Simulation summary

europium ruthenium boride (EuRuB4) (space group Pbam) by r2SCAN -> bulk modulus B 206 GPa
Bi2TeS2 (space group R-3m) by r²SCAN+rVV10 -> total magnetic moment per atom 0.00 Bohr magnetons per atom
HgGeSe (space group P21/m), (100) surface, ending in Hg over Se by r²SCAN+rVV10 -> surface energy 0.37 J/m^2
yttrium cobalt silicide (YCoSi2) (space group Cmcm), (110) facet, Y-terminated, with Si beneath by r2SCAN -> shift of the outer Y atoms toward the vacuum, relative to the slab midplane -0.26 Å
Er2ZnS2O14Te2 (space group P-1) by r2SCAN -> B/G ratio 1.60, longitudinal wave velocity 4.20 km s⁻¹, vt 2.45 km s⁻¹, average sound velocity 2.72 km s⁻¹, Debye temperature TD 341 K, minimum lattice thermal conductivity κ_min 0.90 W m⁻¹ K⁻¹
MoMn2CaBa4O12 (space group R3m) by r²SCAN+U and HSE06 -> single-crystal elastic constant C11 175 GPa, single-crystal elastic constant C12 65.8 GPa, single-crystal elastic constant C13 58.6 GPa, single-crystal elastic constant C33 192 GPa, single-crystal elastic constant C44 8.7 GPa, single-crystal elastic constant C14 -4.8 GPa
barium zinc bismuth oxide (Ba2Zn2Bi2O) (space group P63/mmc), (10-11) facet, terminated by half a plane of Ba, with Bi beneath by r²SCAN+rVV10 -> shift of the outer Ba atoms toward the vacuum, relative to the slab midplane 0.12 Å
Ho5Pd2In4 (space group Pbam) by r2SCAN -> single-crystal elastic constant C11 119 GPa, single-crystal elastic constant C12 47.7 GPa, single-crystal elastic constant C13 57.9 GPa, single-crystal elastic constant C22 138 GPa, single-crystal elastic constant C23 56.6 GPa, single-crystal elastic constant C33 99.0 GPa